DFT results

DFT-r2SCAN run on AlIn2Ir2PdZr3 in Amm2, No. 38 finished: permittivity at 633 nm (ε1) = 7.0, permittivity at 633 nm (ε2) = 26
DFT-r2SCAN run on Mg2PdCuGa4 in Amm2 finished: permittivity at 633 nm (ε1) = -7.3, permittivity at 633 nm (ε2) = 22
DFT-r2SCAN run on Sr2Ru3B5 in C2 finished: permittivity at 633 nm (ε1) = 7.8, permittivity at 633 nm (ε2) = 12
DFT-r2SCAN run on AgCa2Si2 in C2/m, No. 12 finished: permittivity at 633 nm (ε1) = 7.2, permittivity at 633 nm (ε2) = 12
r²SCAN+rVV10 run on Ba2La3S6 in C2/m finished: permittivity at 633 nm (ε1) = 4.4, permittivity at 633 nm (ε2) = 0.92
DFT-r2SCAN run on Mg3Pt3Sc in Cmmm, No. 65 finished: permittivity at 633 nm (ε1) = -8.6, permittivity at 633 nm (ε2) = 13
DFT-r2SCAN run on Sr2PdSn6 in P-3m1 finished: permittivity at 633 nm (ε1) = -5.3, permittivity at 633 nm (ε2) = 21
DFT-r2SCAN run on C2N2NbZr3 in R-3m, No. 166 finished: permittivity at 633 nm (ε1) = -5.6, permittivity at 633 nm (ε2) = 3.1
DFT-r2SCAN run on Ni2Sb2Sm in P4/nmm, No. 129 finished: permittivity at 633 nm (ε1) = 0.06, permittivity at 633 nm (ε2) = 19
DFT-r2SCAN run on BaMg6In6 in Immm finished: permittivity at 633 nm (ε1) = -18, permittivity at 633 nm (ε2) = 29
DFT-r2SCAN run on V2CoAl in I4/mmm finished: permittivity at 633 nm (ε1) = 10, permittivity at 633 nm (ε2) = 31
r²SCAN+rVV10 run on Ag2Br4Rb in P4_2/mmc, No. 131 finished: permittivity at 633 nm (ε1) = -0.15, permittivity at 633 nm (ε2) = 3.5
DFT-r2SCAN run on Co2GaNb in Fm-3m, No. 225 finished: permittivity at 633 nm (ε1) = 36, permittivity at 633 nm (ε2) = 15
DFT-r2SCAN run on CGeTaV in P-6m2, No. 187 finished: permittivity at 633 nm (ε1) = 0.50, permittivity at 633 nm (ε2) = 18
DFT-r2SCAN run on AlPt5Sb in P4/mmm, No. 123 finished: permittivity at 633 nm (ε1) = -4.6, permittivity at 633 nm (ε2) = 38
DFT-r2SCAN run on CuMg2Pd3 in P-3m1, No. 164 finished: permittivity at 633 nm (ε1) = -9.8, permittivity at 633 nm (ε2) = 13
DFT-r2SCAN run on YbZr4S8 in R-3m finished: permittivity at 633 nm (ε1) = 5.1, permittivity at 633 nm (ε2) = 0.80
DFT-r2SCAN run on Ga3La2Rh in Fmmm, No. 69 finished: permittivity at 633 nm (ε1) = -2.0, permittivity at 633 nm (ε2) = 10
DFT-r2SCAN run on GeNb8Sn2 in C2/m, No. 12 finished: permittivity at 633 nm (ε1) = 5.3, permittivity at 633 nm (ε2) = 28
DFT-r2SCAN run on InPd5Te in P4/mmm, No. 123 finished: permittivity at 633 nm (ε1) = -12, permittivity at 633 nm (ε2) = 22
DFT-r2SCAN run on VNiZn2 in P4mm finished: permittivity at 633 nm (ε1) = 4.7, permittivity at 633 nm (ε2) = 24
DFT-r2SCAN run on AsC2Sc4Sn in P-6m2, No. 187 finished: permittivity at 633 nm (ε1) = 2.7, permittivity at 633 nm (ε2) = 18
DFT-r2SCAN run on Ti2Mo2Rh in I4/mmm finished: permittivity at 633 nm (ε1) = 3.3, permittivity at 633 nm (ε2) = 35
DFT-r2SCAN run on S4Zr3 in Cmmm, No. 65 finished: permittivity at 633 nm (ε1) = -7.2, permittivity at 633 nm (ε2) = 5.0